First-principles data

compound, space group, system, theory, result
Y2CuAgSe4, Pm, biaxially strained by +1.2% in the (001) plane, r2SCAN meta-GGA, longest distance from Ag to its first shell of neighbours 2.687 Å; strain normal to the (001) plane -0.967 %
Ba3Ag3AuIn2, Cm, biaxially strained by -1% in the (100) plane, r2SCAN meta-GGA, longest distance from Ag to its first shell of neighbours 3.656 Å; strain normal to the (100) plane 1.105 %
Sr2Ag3In, Cm, at a pressure of 2 GPa, r2SCAN meta-GGA, longest distance from Ag to its first shell of neighbours 3.571 Å; change in volume -4.146 %